formula	symmetry	theory	result
AlBe	P-6m2	r2SCAN meta-GGA	average DOS within approximately ±0.2 eV of the Fermi level 0.370 states/eV per atom; Fermi velocity averaged over the Fermi surface 12.37 10⁵ m/s
Ti2PbCaO6	R3	r2SCAN meta-GGA	magnetization M 0.00 μB/atom